Computed values

ordered Sc₀.₅In₀.₅N [No. 160], at 10 GPa | hybrid DFT (HSE06) | calculated minimum direct band gap 2.634 eV
YPO4, (100) film, about 10 Å thick, with S for the outermost O | DFT (r2SCAN) | calculated minimum direct band gap 3.277 eV